DFT results

Ti$_6$SnSb$_2$ [#189]
functional: GGA-PBEsol
unit cell volume (9 atoms): 166.4 Å³